Calculated properties

r²SCAN predicts that ScZr2Ni4Si4 in Immm, no. 71 has an interband ε2 (0.5 eV) of 33, an interband ε2 (0.75 eV) of 26, an interband ε2 (1 eV) of 22, an interband ε2 (1.25 eV) of 24, an interband ε2 (1.5 eV) of 26 and an interband ε2 (2 eV) of 20.

r2SCAN with HSE06 band edges gives Li on Ge's site in Li2SrGeS4 in I-42m a zero phonon line (electron capture at charge +1) of 1.87 eV and a relaxation energy (electron capture at charge +1) of 1.69 eV.

PBEsol gives spinel cadmium chromium sulfide (remark: doubtful: the gap is so narrow that the bands may be inverted) a hole mass (harmonic mean over directions) of 1.606 m_e.

LDA gives MnZn3Te4 in P-42m a largest spin moment on one atom of 4.011 μB.

r2SCAN+rVV10 predicts that Ba5Au2O2 in C2/m has a mean Bader basin volume (Ba) of 30.0 Å³, a mean Bader basin volume (Au) of 46.3 Å³ and a mean Bader basin volume (O) of 17.7 Å³.

r2SCAN+rVV10 predicts that Tl8PaSe6 in R-3, no. 148 has a magnetisation of 0.024 T.

HSE06 gives CdBe2Se3 in Fdd2, no. 43 an electronic permittivity of 5.84, a refractive index of 2.42, a birefringence of 0.047, a reflectance below the gap of 0.172 and an electronic polarisability of 18.1 Å³ per formula unit.

r2SCAN+rVV10 predicts that MgWO4 in C2/c (at 300 K) has a lattice thermal conductivity of 5.2 W/(m K), an isotopically pure lattice thermal conductivity of 5.2 W/(m K), a lattice thermal conductivity in 100 nm grains of 3.8 W/(m K), a lattice thermal diffusivity of 2.0 mm²/s, an isochoric heat capacity of 2.56 MJ/(m³ K) and a heat capacity weighted anharmonic linewidth percent of frequency of 2.8.

r²SCAN predicts that EuSbBS4 in Pnma, no. 62 has a net moment of 1.00 μB per atom.

r²SCAN predicts that BaPdSnSi2 in I4mm has a states at the Fermi level of 0.34 per eV per atom.

r2SCAN+rVV10 gives a (110) slab of Al2SbAs in Pmc21, no. 26 a surface ionization energy of 5.33 eV.

r²SCAN predicts that ScNiSi/4H-SiC(0001) has an interface energy of 1.85 J/m².

BEEF-vdW gives NbGa3 in I4/mmm, no. 139 (uniaxially strained by +1.6% along [001]) a density of states within about 0.2 eV of the Fermi level of 0.167 states/eV per atom, a mean Fermi velocity of 3.383 10⁵ m/s, a Drude plasma energy (in the basal plane) of 2.146 eV, a resistivity times mean free path, ρλ (mean over directions) of 47.81 10⁻¹⁶ Ω m², a resistivity times mean free path, ρλ (in the basal plane) of 54.20 10⁻¹⁶ Ω m² and a resistivity times mean free path, ρλ (along c) of 38.68 10⁻¹⁶ Ω m².

WC predicts that Ta3GaC2 in P63/mmc, no. 194 (remark: doubtful: it includes the strain energy of another functional's geometry) has an energy of formation of -0.63 eV per atom.

r2SCAN+U predicts that CaNiPd3O8 in R-3m, no. 166 has a field gradient Vzz (Ca) of -3.78 ×10²¹ V/m², a field gradient's asymmetry (Ca) of 0.00, a quadrupole coupling size (Ca) of 3.73 MHz, a highest NQR line (Ca) of 0.800 MHz, a field gradient Vzz (Ni) of 0.75 ×10²¹ V/m² and a field gradient's asymmetry (Ni) of 0.00.

r²SCAN gives Mn2Ga5 in P4/mbm, no. 127 a unscreened plasma energy of free electrons of 3.56 eV, a least unscreened plasma energy over polarisations of 3.33 eV, a lowest plasmon of 15.46 eV, a plasmonic quality −ε1/ε2 at 633 nm of 0.22, a sunlight absorbed by an opaque piece of 38 % and a daylight through a 10 nm film of 21 %.